According to r2SCAN with HSE06 band edges, CaMgP2O7 (space group P-1) (remark: only lower bounds) has an n-type doping limit (E$_{CBM}$ − E$_F$) of 2.31 eV.